Computed values

| Compound | Symmetry | Theory | Result |
|---|---|---|---|
| B2 RhZn | - | DFT (r2SCAN) | intraband plasma frequency Ω_p 7.3 eV; root-mean-square Fermi velocity 0.78 ×10⁶ m/s; Allen–Dynes logarithmically averaged phonon energy 14 meV; α²F(ω)/ω-weighted RMS phonon energy 16 meV; electron-phonon coupling constant λ times mean square phonon energy 56 meV²; phonon energy ħω where cumulative λ(ω) reaches λ/2 14 meV |
| hafnium tantalum carbide HfTa3C4 | Pm-3m | DFT (r2SCAN) | intraband plasma frequency Ω_p 7.4 eV; root-mean-square Fermi velocity 0.93 ×10⁶ m/s; spin-summed density of states at the Fermi energy 0.28 per eV per atom; electron–phonon mass-enhancement parameter λ 0.82; transport e-ph coupling strength (λ_tr) 1.10; median phonon energy weighted by α_tr²F(ω)/ω 14 meV |
| rhodium hafnium nitride RhHf2N2 | I4/mmm | DFT (r2SCAN) | intraband plasma frequency Ω_p 5.3 eV; root-mean-square Fermi velocity 0.71 ×10⁶ m/s; Allen–Dynes logarithmically averaged phonon energy 19 meV; α²F(ω)/ω-weighted RMS phonon energy 30 meV; electron-phonon coupling constant λ times mean square phonon energy 310 meV²; phonon energy ħω where cumulative λ(ω) reaches λ/2 15 meV |
| Rh2Si | Pnma | DFT (r2SCAN) | Drude plasma frequency in the a direction 3.0 eV; Drude plasma frequency along b 2.9 eV; Drude plasma energy ħω_p in the c direction 3.5 eV |
| La3RhIn3Sn2 intermetallic | P-62m | PBEsol+SOC | intraband plasma frequency Ω_p 2.4 eV; root-mean-square Fermi velocity 0.43 ×10⁶ m/s; spin-summed density of states at the Fermi energy 0.30 per eV per atom; electron–phonon mass-enhancement parameter λ 0.20; transport e-ph coupling strength (λ_tr) 0.22; median phonon energy weighted by α_tr²F(ω)/ω 14 meV |
| V2CAs | P63/mmc | DFT (r2SCAN) | intraband plasma frequency Ω_p 4.1 eV; root-mean-square Fermi velocity 0.35 ×10⁶ m/s; spin-summed density of states at the Fermi energy 0.62 per eV per atom; electron–phonon mass-enhancement parameter λ 0.48; transport e-ph coupling strength (λ_tr) 0.52; median phonon energy weighted by α_tr²F(ω)/ω 30 meV |
| hafnium rhodium antimonide Hf6RhSb2 | P-62m | PBEsol+SOC | Drude plasma frequency in the a direction 1.8 eV; Drude plasma energy ħω_p in the c direction 5.2 eV |
| terbium ruthenium silicide TbRu2Si2 | I4/mmm | DFT (r2SCAN) | Drude plasma frequency in the a direction 4.2 eV; Drude plasma energy ħω_p in the c direction 5.7 eV |
| hafnium aluminum nitride Hf3AlN | Cmcm | DFT (r2SCAN) | intraband plasma frequency Ω_p 3.9 eV; root-mean-square Fermi velocity 0.46 ×10⁶ m/s; spin-summed density of states at the Fermi energy 0.47 per eV per atom; electron–phonon mass-enhancement parameter λ 0.39; transport e-ph coupling strength (λ_tr) 0.43; median phonon energy weighted by α_tr²F(ω)/ω 15 meV |
| Fe6Ge2B | P-62m | DFT-PBEsol | majority-spin plasma energy 3.0 eV; majority-spin DOS at E_F 0.15 per eV per atom; EPC constant λ (majority spin) 0.19; majority-spin transport electron-phonon coupling constant 0.20; ħω_p (minority spin) 1.0 eV; λ_ep (minority spin) 0.52 |
| Hf2Ni intermetallic | I4/mcm | DFT (r2SCAN) | intraband plasma frequency Ω_p 2.0 eV; root-mean-square Fermi velocity 0.24 ×10⁶ m/s; spin-summed density of states at the Fermi energy 0.48 per eV per atom; electron–phonon mass-enhancement parameter λ 0.35; transport e-ph coupling strength (λ_tr) 0.36; median phonon energy weighted by α_tr²F(ω)/ω 10 meV |
| barium niobium oxide BaNb7O9 | P4/mmm | DFT (r2SCAN) | intraband plasma frequency Ω_p 3.0 eV; root-mean-square Fermi velocity 0.46 ×10⁶ m/s; spin-summed density of states at the Fermi energy 0.20 per eV per atom; electron–phonon mass-enhancement parameter λ 0.30; transport e-ph coupling strength (λ_tr) 0.33; median phonon energy weighted by α_tr²F(ω)/ω 26 meV |
| scandium silicide Sc5Si3 | P63/mcm | DFT (r2SCAN) | intraband plasma frequency Ω_p 1.8 eV; root-mean-square Fermi velocity 0.20 ×10⁶ m/s; Allen–Dynes logarithmically averaged phonon energy 20 meV; α²F(ω)/ω-weighted RMS phonon energy 26 meV; electron-phonon coupling constant λ times mean square phonon energy 190 meV²; phonon energy ħω where cumulative λ(ω) reaches λ/2 22 meV |
| Re3N | P-6m2 | DFT (r2SCAN) | Drude plasma frequency in the a direction 5.7 eV; Drude plasma energy ħω_p in the c direction 7.2 eV |
| BaCa2Ag2Sn2 intermetallic | R-3m | PBEsol+SOC | intraband plasma frequency Ω_p 1.6 eV; root-mean-square Fermi velocity 0.39 ×10⁶ m/s; Allen–Dynes logarithmically averaged phonon energy 10 meV; α²F(ω)/ω-weighted RMS phonon energy 13 meV; electron-phonon coupling constant λ times mean square phonon energy 22 meV²; phonon energy ħω where cumulative λ(ω) reaches λ/2 9.3 meV |
| shandite Rh3Tl2S2 | - | PBEsol+SOC | Drude plasma frequency in the a direction 2.7 eV; Drude plasma energy ħω_p in the c direction 3.1 eV |
| La3Sn7 intermetallic | Cmmm | PBEsol+SOC | Drude plasma frequency in the a direction 4.2 eV; Drude plasma frequency along b 3.0 eV; Drude plasma energy ħω_p in the c direction 3.4 eV |
| MgCu2-type ZrW2 | - | DFT (r2SCAN) | intraband plasma frequency Ω_p 4.6 eV; root-mean-square Fermi velocity 0.62 ×10⁶ m/s; spin-summed density of states at the Fermi energy 0.39 per eV per atom; electron–phonon mass-enhancement parameter λ 0.21; transport e-ph coupling strength (λ_tr) 0.21; median phonon energy weighted by α_tr²F(ω)/ω 18 meV |
| molybdenum phosphide Mo3P | I-42m | DFT (r2SCAN) | intraband plasma frequency Ω_p 2.7 eV; root-mean-square Fermi velocity 0.23 ×10⁶ m/s; spin-summed density of states at the Fermi energy 0.75 per eV per atom; electron–phonon mass-enhancement parameter λ 0.94; transport e-ph coupling strength (λ_tr) 0.93; median phonon energy weighted by α_tr²F(ω)/ω 19 meV |
| TiP-type HfP | P63/mmc | DFT (r2SCAN) | intraband plasma frequency Ω_p 3.3 eV; root-mean-square Fermi velocity 0.52 ×10⁶ m/s; Allen–Dynes logarithmically averaged phonon energy 16 meV; α²F(ω)/ω-weighted RMS phonon energy 24 meV; electron-phonon coupling constant λ times mean square phonon energy 150 meV²; phonon energy ħω where cumulative λ(ω) reaches λ/2 14 meV |
| Pt6CuGa intermetallic | Fm-3m | DFT (r2SCAN) | intraband plasma frequency Ω_p 4.8 eV; root-mean-square Fermi velocity 0.34 ×10⁶ m/s; spin-summed density of states at the Fermi energy 1.13 per eV per atom; electron–phonon mass-enhancement parameter λ 0.69; transport e-ph coupling strength (λ_tr) 0.74; median phonon energy weighted by α_tr²F(ω)/ω 11 meV |
| ScTe4 | P4/mcc | DFT (r2SCAN) | intraband plasma frequency Ω_p 3.0 eV; root-mean-square Fermi velocity 0.53 ×10⁶ m/s; spin-summed density of states at the Fermi energy 0.40 per eV per atom; electron–phonon mass-enhancement parameter λ 0.64; transport e-ph coupling strength (λ_tr) 0.65; median phonon energy weighted by α_tr²F(ω)/ω 9.7 meV |
| BaLa2Te3 | P-3m1 | PBEsol+SOC | intraband plasma frequency Ω_p 3.0 eV; root-mean-square Fermi velocity 0.48 ×10⁶ m/s; spin-summed density of states at the Fermi energy 0.51 per eV per atom; electron–phonon mass-enhancement parameter λ 0.28; transport e-ph coupling strength (λ_tr) 0.32; median phonon energy weighted by α_tr²F(ω)/ω 10 meV |
| B2 HoZn | - | DFT (r2SCAN) | intraband plasma frequency Ω_p 4.5 eV; root-mean-square Fermi velocity 0.42 ×10⁶ m/s; spin-summed density of states at the Fermi energy 1.00 per eV per atom; electron–phonon mass-enhancement parameter λ 0.64; transport e-ph coupling strength (λ_tr) 0.83; median phonon energy weighted by α_tr²F(ω)/ω 14 meV |
| Ca3Rh8B6 | Fmmm | DFT (r2SCAN) | intraband plasma frequency Ω_p 3.4 eV; root-mean-square Fermi velocity 0.46 ×10⁶ m/s; spin-summed density of states at the Fermi energy 0.27 per eV per atom; electron–phonon mass-enhancement parameter λ 0.34; transport e-ph coupling strength (λ_tr) 0.30; median phonon energy weighted by α_tr²F(ω)/ω 21 meV |
| LaRuGe | P4/nmm | DFT (r2SCAN) | intraband plasma frequency Ω_p 3.2 eV; root-mean-square Fermi velocity 0.32 ×10⁶ m/s; spin-summed density of states at the Fermi energy 0.87 per eV per atom; electron–phonon mass-enhancement parameter λ 0.57; transport e-ph coupling strength (λ_tr) 0.64; median phonon energy weighted by α_tr²F(ω)/ω 12 meV |
| Y3Ni2Ga7 intermetallic | Cmmm | DFT (r2SCAN) | intraband plasma frequency Ω_p 4.3 eV; root-mean-square Fermi velocity 0.53 ×10⁶ m/s; Allen–Dynes logarithmically averaged phonon energy 13 meV; α²F(ω)/ω-weighted RMS phonon energy 16 meV; electron-phonon coupling constant λ times mean square phonon energy 120 meV²; phonon energy ħω where cumulative λ(ω) reaches λ/2 12 meV |
| Y4Ru3Zn | P4/mmm | DFT (r2SCAN) | Drude plasma frequency in the a direction 4.0 eV; Drude plasma energy ħω_p in the c direction 5.1 eV |
| CeRh3 | Pm-3m | PBEsol+SOC | intraband plasma frequency Ω_p 5.5 eV; root-mean-square Fermi velocity 0.48 ×10⁶ m/s; Allen–Dynes logarithmically averaged phonon energy 15 meV; α²F(ω)/ω-weighted RMS phonon energy 16 meV; electron-phonon coupling constant λ times mean square phonon energy 78 meV²; phonon energy ħω where cumulative λ(ω) reaches λ/2 16 meV |
| cubic Laves phase TaCr2 | - | PBEsol+SOC | intraband plasma frequency Ω_p 3.7 eV; root-mean-square Fermi velocity 0.24 ×10⁶ m/s; Allen–Dynes logarithmically averaged phonon energy 22 meV; α²F(ω)/ω-weighted RMS phonon energy 26 meV; electron-phonon coupling constant λ times mean square phonon energy 510 meV²; phonon energy ħω where cumulative λ(ω) reaches λ/2 27 meV |
| CsCl-type YTl | Pm-3m | DFT (r2SCAN) | intraband plasma frequency Ω_p 4.3 eV; root-mean-square Fermi velocity 0.53 ×10⁶ m/s; spin-summed density of states at the Fermi energy 0.67 per eV per atom; electron–phonon mass-enhancement parameter λ 0.34; transport e-ph coupling strength (λ_tr) 0.56; median phonon energy weighted by α_tr²F(ω)/ω 7.1 meV |
| ordered TiGe0.5Si1.5 | Pmmn | DFT (r2SCAN) | intraband plasma frequency Ω_p 3.0 eV; root-mean-square Fermi velocity 0.47 ×10⁶ m/s; spin-summed density of states at the Fermi energy 0.22 per eV per atom; electron–phonon mass-enhancement parameter λ 0.17; transport e-ph coupling strength (λ_tr) 0.17; median phonon energy weighted by α_tr²F(ω)/ω 35 meV |